{"formula": "O2Sn", "sg": "P3121, No. 152", "xc": "PBEsol", "cell volume V (Z = 3) [Å³]": 151.1}
{"formula": "Ag2Rh", "sg": "I4/mmm, No. 139", "xc": "vdW-DF2", "cell volume V [Å³]": 110.0, "number of formula units Z": 2, "volume per atom [Å³]": 18.33}
{"formula": "AsBeISi", "sg": "P-3m1, No. 164", "xc": "HSE06+D3", "cell volume V (8 atoms) [Å³]": 183.4}
{"formula": "C6Ge2Si3Sn", "sg": "P1, No. 1", "xc": "HSE06", "cell volume V [Å³]": 144.5, "number of atoms in the cell": 12, "volume per atom [Å³]": 12.05}
{"formula": "Mg6SnZr", "sg": "Amm2, No. 38", "xc": "r2SCAN", "cell volume V (16 atoms) [Å³]": 354.6}
{"formula": "AuS2Cl", "sg": "C2221", "xc": "SevenNet-0+D3(BJ) (machine-learned potential)", "cell volume V [Å³]": 382.8, "number of formula units Z": 4}
{"formula": "Au3YZr2", "sg": "P4/mmm, No. 123", "xc": "PBEsol", "cell volume V [Å³]": 122.2, "number of atoms in the cell": 6, "volume per atom [Å³]": 20.36}
{"formula": "Ag2GaInS4", "sg": "I-4, No. 82", "xc": "r2SCAN+rVV10", "cell volume V [Å³]": 363.2, "number of formula units Z": 2}
{"formula": "Nb6AlGa", "sg": "Pm-3", "xc": "PET-OMat-S (machine-learned potential)", "cell volume V (8 atoms) [Å³]": 140.8}
{"formula": "Cu3IrSc4", "sg": "P4/mmm, No. 123", "xc": "vdW-DF-cx", "cell volume V [Å³]": 131.2, "number of atoms in the cell": 8, "volume per atom [Å³]": 16.40}
{"formula": "Cu2SnSr", "sg": "R-3m, No. 166", "xc": "r2SCAN", "cell volume V (hexagonal axes) [Å³]": 274.2, "number of atoms in the cell": 12}
{"formula": "In4La3Pt4", "sg": "Pbam, No. 55", "xc": "r2SCAN", "cell volume V [Å³]": 540.1, "number of atoms in the cell": 22}